{"compound": "AuBi2Sb", "space_group": "R-3m", "method": "r2SCAN+SOC", "average DOS within approximately ±0.4 eV of the Fermi level [states/eV per atom]": 0.471}
{"compound": "Sr2SnS4", "space_group": "Ama2", "system": "interstitial H (H_i), in the growth that favours it most", "method": "r2SCAN+rVV10 with HSE06 band edges", "E_form at the VBM (q = +1) [eV]": -0.54, "E_form at the VBM (q = 0) [eV]": 2.16, "E_form at the VBM (q = -1) [eV]": 4.34}
{"compound": "Ca2TiIr3", "space_group": "P63/mmc", "method": "r2SCAN", "N_3d(E_F) of Ca in states/(eV·Ca atom)": 0.32, "N_3d(E_F) of Ti in states/(eV·Ti atom)": 1.13, "N_5d(E_F) of Ir in states/(eV·Ir atom)": 0.66}
{"compound": "TaVO5", "space_group": "P-1", "method": "r2SCAN+D3(BJ)", "mixing enthalpy with respect to C2/c Ta2O5 and C2/c V2O5 [meV per atom]": 22.29}